1. Sn(PF6)F (P1): r2SCAN+rVV10 n(F 2p) per atom summed over filled states 5.5, mean energy of the filled fluorine 2p states measured from the valence band edge -3.86 eV
2. AmCmV2O8 (I-4m2): r2SCAN n(Am 6d) per atom summed over filled states 1.1, mean energy of the filled americium 6d states measured from the valence band edge -4.58 eV, n(Am 5f) per atom summed over filled states 6.1, mean energy of the filled americium 5f states measured from the valence band edge -0.54 eV, occupation number n_6d per Cm atom 1.1, mean energy of filled Cm 6d states referenced to the top of the valence band -4.52 eV
3. BaCuGa (P-1): r2SCAN+rVV10 n(Ba 5p) per atom summed over filled states 6.0, occupied Ba 5p band centre relative to EF -14.19 eV, n(Cu 3d) per atom summed over filled states 9.7, occupied Cu 3d band centre relative to EF -3.32 eV, n(Ga 4s) per atom summed over filled states 1.5, occupied Ga 4s band centre relative to EF -6.05 eV
4. EuPt4B (P6/mmm): r2SCAN n(B 2p) per atom summed over filled states 2.5, occupied B 2p band centre relative to EF -5.26 eV
5. MgTi3V5O16 (P1): r2SCAN+U n(Ti 3d) per atom summed over filled states 1.9, mean energy of the filled titanium 3d states measured from the valence band edge -4.95 eV, n(V 3d) per atom summed over filled states 3.0, mean energy of the filled vanadium 3d states measured from the valence band edge -3.26 eV, n(O 2p) per atom summed over filled states 4.9, mean energy of the filled oxygen 2p states measured from the valence band edge -4.28 eV
6. Zr2V17 (R-3m): r2SCAN n(Zr 4d) per atom summed over filled states 3.1, occupied Zr 4d band centre relative to EF -1.44 eV, n(V 3d) per atom summed over filled states 4.0, occupied V 3d band centre relative to EF -1.38 eV
7. ZrAuZn4 (P6/mmm): r2SCAN n(Zr 4d) per atom summed over filled states 3.9, occupied Zr 4d band centre relative to EF -2.16 eV, n(Au 5d) per atom summed over filled states 9.7, occupied Au 5d band centre relative to EF -5.10 eV, n(Zn 3d) per atom summed over filled states 10, occupied Zn 3d band centre relative to EF -7.72 eV
8. C10H17IO5 (P21): r2SCAN+rVV10 n(I 5p) per atom summed over filled states 5.0, mean energy of the filled iodine 5p states measured from the valence band edge -0.87 eV
9. C19H15NO4 (P-1): r2SCAN+rVV10 n(C 2p) per atom summed over filled states 2.7, mean energy of the filled carbon 2p states measured from the valence band edge -5.07 eV, n(H 1s) per atom summed over filled states 0.7, mean energy of the filled hydrogen 1s states measured from the valence band edge -5.58 eV, n(O 2p) per atom summed over filled states 4.5, mean energy of the filled oxygen 2p states measured from the valence band edge -3.74 eV
10. TaNbPdPt (P4mm): r2SCAN n(Ta 5d) per atom summed over filled states 3.8, occupied Ta 5d band centre relative to EF -3.00 eV, n(Nb 4d) per atom summed over filled states 4.1, occupied Nb 4d band centre relative to EF -2.63 eV, n(Pd 4d) per atom summed over filled states 9.1, occupied Pd 4d band centre relative to EF -3.80 eV
11. Ag2AuPSe4 (I-4): r2SCAN+rVV10 n(Ag 4d) per atom summed over filled states 9.8, mean energy of the filled silver 4d states measured from the valence band edge -3.66 eV, n(Au 5d) per atom summed over filled states 9.7, mean energy of the filled gold 5d states measured from the valence band edge -3.40 eV, n(P 3p) per atom summed over filled states 2.9, n(Se 4p) per atom summed over filled states 4.6
12. HfCoNiAl (F-43m): r2SCAN n(Al 3p) per atom summed over filled states 2.6, occupied Al 3p band centre relative to EF -3.43 eV
13. Pd4Pt4Bi (I4/mmm): r2SCAN n(Bi 6p) per atom summed over filled states 2.9, occupied Bi 6p band centre relative to EF -4.85 eV
14. ScMn2SiC (Cmcm): r2SCAN n(Sc 3d) per atom summed over filled states 1.8, occupied Sc 3d band centre relative to EF -2.59 eV, n(Mn 3d) per atom summed over filled states 5.9, occupied Mn 3d band centre relative to EF -2.40 eV, n(Si 3p) per atom summed over filled states 3.1, occupied Si 3p band centre relative to EF -3.64 eV
15. LaGa2AlS6 (C2/c): r2SCAN n(La 5d) per atom summed over filled states 1.6, n(La 4f) per atom summed over filled states 0.2, mean energy of the filled lanthanum 4f states measured from the valence band edge -1.55 eV, n(Ga 4s) per atom summed over filled states 0.9, mean energy of the filled gallium 4s states measured from the valence band edge -7.53 eV, n(Ga 4p) per atom summed over filled states 1.6
16. Zn2TeO5 (C2/c): r2SCAN n(O 2p) per atom summed over filled states 5.2, mean energy of the filled oxygen 2p states measured from the valence band edge -2.88 eV
17. CsNa2Pb2Br7 (I4/mmm): r2SCAN+rVV10 n(Cs 5p) per atom summed over filled states 6.0, mean energy of the filled cesium 5p states measured from the valence band edge -7.90 eV, n(Pb 6s) per atom summed over filled states 1.9, mean energy of the filled lead 6s states measured from the valence band edge -6.94 eV, n(Pb 6p) per atom summed over filled states 1.4, n(Br 4p) per atom summed over filled states 5.5
18. Sr4BiAsN (Cmcm): r2SCAN+rVV10 n(Bi 6s) per atom summed over filled states 1.8, occupied Bi 6s band centre relative to EF -9.53 eV, n(Bi 6p) per atom summed over filled states 4.8, occupied Bi 6p band centre relative to EF -0.87 eV, n(As 4s) per atom summed over filled states 1.8, occupied As 4s band centre relative to EF -8.91 eV
19. Rb2KGaSb2 (Ibam): r2SCAN+rVV10 n(Rb 4p) per atom summed over filled states 6.0, mean energy of the filled rubidium 4p states measured from the valence band edge -12.10 eV, n(K 3p) per atom summed over filled states 6.0, mean energy of the filled potassium 3p states measured from the valence band edge -14.80 eV, n(Ga 4s) per atom summed over filled states 1.2, mean energy of the filled gallium 4s states measured from the valence band edge -6.01 eV
20. Na4CeNp3S8 (R-3m): r2SCAN n(S 3p) per atom summed over filled states 4.8, mean energy of the filled sulfur 3p states measured from the valence band edge -3.42 eV
21. Sr2CeSnO6 (P21/c): r2SCAN n(Ce 5d) per atom summed over filled states 1.5, mean energy of the filled cerium 5d states measured from the valence band edge -2.23 eV, n(Ce 4f) per atom summed over filled states 0.9, mean energy of the filled cerium 4f states measured from the valence band edge -0.92 eV, n(Sn 5s) per atom summed over filled states 0.7, mean energy of the filled tin 5s states measured from the valence band edge -5.55 eV
22. BaAg4Sn6 (P-6m2): r2SCAN n(Sn 5p) per atom summed over filled states 2.7, occupied Sn 5p band centre relative to EF -3.21 eV
23. AgSnBr3 (P21/m): r2SCAN+rVV10 n(Ag 4d) per atom summed over filled states 9.9, mean energy of the filled silver 4d states measured from the valence band edge -2.25 eV, n(Sn 5s) per atom summed over filled states 1.9, mean energy of the filled tin 5s states measured from the valence band edge -5.12 eV, n(Sn 5p) per atom summed over filled states 1.5, n(Br 4p) per atom summed over filled states 5.4
24. RuRhGa2 (Fm-3m): r2SCAN n(Ru 4d) per atom summed over filled states 7.5, occupied Ru 4d band centre relative to EF -2.13 eV, n(Rh 4d) per atom summed over filled states 8.4, occupied Rh 4d band centre relative to EF -2.74 eV, n(Ga 4s) per atom summed over filled states 0.9, occupied Ga 4s band centre relative to EF -7.72 eV
25. RbPbNbO4 (P21/m): r2SCAN n(Rb 4p) per atom summed over filled states 6.0, mean energy of the filled rubidium 4p states measured from the valence band edge -8.63 eV, n(Pb 6s) per atom summed over filled states 1.7, mean energy of the filled lead 6s states measured from the valence band edge -5.15 eV, n(Pb 6p) per atom summed over filled states 1.0, mean energy of the filled lead 6p states measured from the valence band edge -2.14 eV
26. Cs2MgU2Te6 (C2/m): r2SCAN+rVV10 n(Cs 5p) per atom summed over filled states 6.0, occupied Cs 5p band centre relative to EF -9.19 eV, n(U 6d) per atom summed over filled states 2.4, n(U 5f) per atom summed over filled states 2.9, occupied U 5f band centre relative to EF -0.82 eV, n(Te 5s) per atom summed over filled states 1.7
27. C14H18N4O2 (P-1): r2SCAN+rVV10 n(C 2p) per atom summed over filled states 2.8, mean energy of the filled carbon 2p states measured from the valence band edge -4.93 eV, n(H 1s) per atom summed over filled states 0.6, mean energy of the filled hydrogen 1s states measured from the valence band edge -6.16 eV, n(O 2p) per atom summed over filled states 5.1, mean energy of the filled oxygen 2p states measured from the valence band edge -3.58 eV
28. BaTiRuP2 (I-4m2): r2SCAN n(P 3p) per atom summed over filled states 4.0, occupied P 3p band centre relative to EF -3.50 eV
29. KNb4O5F (P4/mmm): r2SCAN n(K 3p) per atom summed over filled states 6.0, occupied K 3p band centre relative to EF -14.56 eV, n(Nb 4d) per atom summed over filled states 3.4, occupied Nb 4d band centre relative to EF -3.51 eV, n(O 2p) per atom summed over filled states 4.9, occupied O 2p band centre relative to EF -5.69 eV
30. La4Rh2Ga (Cc): r2SCAN n(La 5d) per atom summed over filled states 2.1, occupied La 5d band centre relative to EF -1.87 eV, n(La 4f) per atom summed over filled states 0.2, occupied La 4f band centre relative to EF -1.75 eV, n(Rh 4d) per atom summed over filled states 8.3, occupied Rh 4d band centre relative to EF -2.57 eV
31. La3U2Tc4 (C2/m): r2SCAN n(La 5d) per atom summed over filled states 2.1, occupied La 5d band centre relative to EF -1.49 eV, n(La 4f) per atom summed over filled states 0.1, occupied La 4f band centre relative to EF -1.35 eV, n(U 6d) per atom summed over filled states 3.2, occupied U 6d band centre relative to EF -2.51 eV
32. CaGa2Sb2 (R-3m): r2SCAN+rVV10 n(Ga 4s) per atom summed over filled states 1.1, occupied Ga 4s band centre relative to EF -7.38 eV, n(Ga 4p) per atom summed over filled states 2.0, n(Sb 5s) per atom summed over filled states 1.5, occupied Sb 5s band centre relative to EF -10.08 eV, n(Sb 5p) per atom summed over filled states 3.9